DFT results

PBEsol gives MoReO₆ (P42₁2) a unit cell volume of 215.4 Å³ and a number of atoms in the cell of 16. RPBE predicts that CoRe₂Si (F4̄3m) has a unit cell volume of 217.2 Å³ and a number of atoms in the cell of 16. optPBE-vdW gives FePd2Au (R-3m) a unit cell volume (hexagonal axes, 12 atoms) of 186.4 Å³ and a volume per atom of 15.53 Å³. r2SCAN predicts that CuCo₂Ge₃ (P4/mmm) has a unit cell volume (Z = 1) of 78.60 Å³. r2SCAN predicts that Li₄CaB₂O₆ (Pnnm) has a unit cell volume of 257.1 Å³ and a number of atoms in the cell of 26. r2SCAN gives AuCuRb₂F₈ (Fmmm) a unit cell volume (Z = 4) of 871.2 Å³ and a volume per atom of 18.15 Å³. PBE predicts that GaLu₃N (Pm3̄m) has a unit cell volume of 97.95 Å³ and a number of atoms in the cell of 5. PBE predicts that CoMnAs (P4/nmm) has a unit cell volume (6 atoms) of 80.10 Å³ and a volume per atom of 13.35 Å³. r2SCAN gives Cu₃InO₂ (R3̄m) a unit cell volume (hexagonal axes, 18 atoms) of 283.3 Å³. r2SCAN+rVV10 gives ReTl₂Br₆ (P1̄) a unit cell volume of 271.8 Å³ and a number of atoms in the cell of 9. PBEsol predicts that Al₃P₂As (Imm2) has a unit cell volume (12 atoms) of 255.0 Å³. MACE-MPA-0 (machine-learned potential) predicts that ordered KTa₀.₅Nb₀.₅O₃ (P3̄1c) has a unit cell volume (20 atoms) of 319.4 Å³.